We ran r2SCAN shifted to the HSE06 gap on FrInO8S2 (No. 12) and found that its refractive index at 589 nm in a direction 17° from the a axis is 1.59, its b-axis refractive index at 589 nm is 1.60 and its index of refraction at 589 nm for light polarized 11° from the c-axis is 1.62. We ran r²SCAN on TeO3 (R-3c) and found that its vib. free energy (50 K) is 78 meV per atom, its vib. free energy (100 K) is 77 meV per atom, its vib. free energy (200 K) is 71 meV per atom, its vib. free energy (298 K) is 58 meV per atom, its vib. free energy (600 K) is -15 meV per atom and its vib. free energy (1000 K) is -166 meV per atom.